Simulation summary

DFT-PBEsol predicts that a neutral vacant selenium site (Va_Se) in a sheet of vanadium diselenide (VSe2) (36-site supercell) has a height between the outermost atoms of 3.278 Å, a mean outward shift of the defect site's first shell of neighbours of 0.340 Å and a largest shift of a host atom of 0.923 Å.